Calculated properties

[r²SCAN] Au14PdSn [Amm2]: DOS at the Fermi level = 0.29 per eV per atom
[r²SCAN] Ru4Si3Ti [Pmmm]: DOS at the Fermi level = 0.15 per eV per atom
[r²SCAN] La2Ir3Al [R-3m]: DOS at the Fermi level = 0.34 per eV per atom
[r²SCAN] LaMg3Sc2 [P4/mmm]: DOS at the Fermi level = 0.87 per eV per atom
[r²SCAN] PdCu2Ag [Fm-3m]: DOS at the Fermi level = 0.28 per eV per atom
[r²SCAN] La2ZrCo9 [R-3m]: DOS at the Fermi level = 0.95 per eV per atom
[r²SCAN] Mg5Al7O16 [P2/m]: DOS at the Fermi level = 0.22 per eV per atom
[r²SCAN] AgLa5Sn2 [I4/mmm]: DOS at the Fermi level = 1.02 per eV per atom
[r²SCAN] CsCl-type AuMg: DOS at the Fermi level = 0.27 per eV per atom
[r²SCAN] Mo8TaTi3 [Immm]: DOS at the Fermi level = 0.63 per eV per atom
[r²SCAN] As2Pd6Sb [C2/m]: DOS at the Fermi level = 0.43 per eV per atom
[r²SCAN] Al2Pd5Zn [Pbam]: DOS at the Fermi level = 0.22 per eV per atom
[r²SCAN] HfMoTa2 [Immm]: DOS at the Fermi level = 0.94 per eV per atom
[r²SCAN] Al7Th2 [Pbam]: DOS at the Fermi level = 0.38 per eV per atom
[r²SCAN] NiGaGe [F-43m]: DOS at the Fermi level = 0.33 per eV per atom
[r²SCAN] Ca2In3Y2 [R-3m]: DOS at the Fermi level = 0.69 per eV per atom